Computed values

r2SCAN with HSE06 band edges gives a missing boron atom in BaHf(BO3)2 (R-3c) (remark: further charges may be stable) a transition level above valence band (+2/+1) of 1.11 eV, a transition level below conduction band (+2/+1) of 5.49 eV, a transition level above valence band (+1/-1) of 2.16 eV, a transition level below conduction band (+1/-1) of 4.43 eV, a transition level above valence band (-1/-2) of 2.74 eV and a transition level below conduction band (-1/-2) of 3.85 eV.

DD-RSH-CAM gives a missing oxygen atom in RbZn2(HPO4)(PO4) (P-1) (crystallographic site 2i, (x, y, z) = (0.15, 0.61, 0.88)) (remark: further charges may be stable; From another starting structure this defect rearranged the whole cell, so a lower form exists, its energies are upper limits, and its levels may be wrong) a transition level above valence band (+2/0) of 4.74 eV and a transition level below conduction band (+2/0) of 4.41 eV.

HSE06 gives V vacancy in Ca2VO4Cl (Pbcm) (remark: further charges may be stable) a transition level above valence band (+2/+1) of 1.05 eV, a transition level below conduction band (+2/+1) of 3.88 eV, a transition level above valence band (+1/0) of 2.31 eV, a transition level below conduction band (+1/0) of 2.62 eV, a transition level above valence band (0/-1) of 2.89 eV and a transition level below conduction band (0/-1) of 2.04 eV.

DD-RSH-CAM predicts that a magnesium atom occupying an aluminum lattice site in andalusite (Al2SiO5) (4e site (0, 0, 0.24)) (remark: further charges may be stable) has a transition level above valence band (0/-1) of 3.24 eV and a transition level below conduction band (0/-1) of 6.16 eV.

HSE06 predicts that S vacancy in Ge2SeS (P21/m) has a transition level above valence band (+2/0) of 0.55 eV and a transition level below conduction band (+2/0) of 0.99 eV.

r2SCAN with HSE06 band edges gives a missing calcium atom in CaHfTi2O7 (P-1) (crystallographic site 2i, (x, y, z) = (0.0, 0.25, 0.01)) a transition level above valence band (+4/+2) of 0.28 eV, a transition level below conduction band (+4/+2) of 4.35 eV, a transition level above valence band (+2/+1) of 1.05 eV and a transition level below conduction band (+2/+1) of 3.58 eV.

r2SCAN with HSE06 band edges gives a magnesium atom occupying a copper lattice site in Cu2WO4 (P-1) (crystallographic site 2i, (x, y, z) = (0.22, 0.7, 0.4)) (remark: further charges may be stable) a transition level above valence band (+1/0) of 1.68 eV and a transition level below conduction band (+1/0) of 0.66 eV.

DD-RSH-CAM predicts that antisite selenium on the germanium sublattice in Ge3SeS2 (P21/m) (2e site (0.34, 0.25, 0.83)) (remark: further charges may be stable) has a transition level above valence band (0/-2) of 0.29 eV and a transition level below conduction band (0/-2) of 0.56 eV.